[r2SCAN+rVV10] Ba4RhAu intermetallic (space group C2/c, No. 15): magnetic moment per formula unit = 0.37 μB
[r2SCAN+U] Ba5Mo2O10 (barium molybdenum oxide) (space group Cc, No. 9): magnetic moment per formula unit = 0.00 μB
[PBE+U] MnSe2O6 (space group P21/c): magnetic moment per formula unit = 3.00 μB
[r2SCAN] La2Fe2Ga2C (lanthanum iron gallium carbide) (space group C2/m, No. 12): magnetic moment per formula unit = 0.00 μB
[r2SCAN] Lu4CaON4 (space group P4/nmm, No. 129): magnetic moment per formula unit = 0.00 μB
[r2SCAN+rVV10] Y2MgAs2Te (space group P4/nmm): magnetic moment per formula unit = 0.00 μB
[r2SCAN] Ti3NiZn2 intermetallic (space group P4/mmm, No. 123): magnetic moment per formula unit = 1.4 μB
[HSE06] KCuNiF6 (potassium copper nickel fluoride) (space group F-43m, No. 216): magnetic moment per formula unit = 0.00 μB
[LDA] Ru6GeSi (space group P4/mmm, No. 123): magnetic moment per formula unit = 0.00 μB
[PBEsol+SOC] Ta2Al3Co3 intermetallic (space group C222, No. 21) (remark: another spin order may be lower): magnetic moment per formula unit = 1.40 μB
[r2SCAN+U] Li4Ni3SbP4O16 (space group Pm, No. 6): magnetic moment per formula unit = 1.00 μB
[PBEsol] Mn3Fe3Ni4 (space group P4/mmm) (remark: doubtful; another spin order may be lower): magnetic moment per formula unit = 9.49 μB
[r2SCAN] BaScVO4 (space group Cmcm): magnetic moment per formula unit = 0.00 μB
[HSE06] Co4CuPt3Ni6 intermetallic (space group P1, No. 1) (remark: another spin order may be lower): magnetic moment per formula unit = 14.43 μB
[r2SCAN] SrCu2SiS4 (space group I-42m): magnetic moment per formula unit = 0.00 μB
[LDA] Heusler SnCo2Ti: magnetic moment per formula unit = 1.99 μB
[HSE06] ZnLi2GeO4 (space group Pc, No. 7): magnetic moment per formula unit = 0.00 μB
[r2SCAN+rVV10] Sb2O2S (space group Cc, No. 9): magnetic moment per formula unit = 0.00 μB
[r2SCAN+rVV10] Sn3Sb2 (tin antimonide) (space group R-3m, No. 166): magnetic moment per formula unit = 0.00 μB
[vdW-DF2] CoGa2O4 (space group Imma) (remark: in its own antiferromagnetic order): magnetic moment per formula unit = 0.00 μB
[r2SCAN+rVV10] In14Zn9Te6Se24 (space group C2, No. 5): magnetic moment per formula unit = 0.00 μB
[r2SCAN+U] SrNiO3 (strontium nickel oxide) (space group R-3m, No. 166): magnetic moment per formula unit = 0.00 μB
[PBEsol+SOC] VCo intermetallic (space group Pm-3m, No. 221): magnetic moment per formula unit = 1.82 μB
[r2SCAN+rVV10] SnGa4Sb2Se (space group I-42m, No. 121): magnetic moment per formula unit = 0.00 μB
[r2SCAN+D3] NbCI (space group Pmmn, No. 59): magnetic moment per formula unit = 0.00 μB
[r2SCAN+rVV10] In3CuP2Te2 (space group P-4m2, No. 115): magnetic moment per formula unit = 0.00 μB
[r2SCAN] Os2MnAl (space group Fm-3m): magnetic moment per formula unit = 0.00 μB
[r2SCAN+U] BiMo2F11 (bismuth molybdenum fluoride) (space group Ibam, No. 72): magnetic moment per formula unit = 0.00 μB
[PBEsol+SOC] PtVSe2Te2 (space group P-3m1, No. 164) (remark: another spin order may be lower): magnetic moment per formula unit = 1.27 μB
[r2SCAN] SrPt4P6 (space group C2/c): magnetic moment per formula unit = 0.00 μB
[r2SCAN+rVV10] CdSrGeS4 (space group Ama2, No. 40): magnetic moment per formula unit = 0.00 μB
[optB88-vdW] Mn2Ni4ZnSi (manganese nickel zinc silicide) (space group R-3m, No. 166) (remark: another spin order may be lower): magnetic moment per formula unit = 7.76 μB